First-principles data

Calculations on AuO (space group C2/m) with rev-vdW-DF2 yield a unit cell volume (8 atoms) of 124.2 Å³ and a volume per atom of 15.53 Å³.
With PBEsol, we obtain for cubic Ni3O4 (space group Fd-3m) (remark: not the ground state; doubtful) a unit cell volume of 514.4 Å³ and a number of formula units Z of 8.